Compound	Functional	Unit cell volume (4 atoms) [Å³]
δ′-niobium nitride	GGA-PBEsol	41.75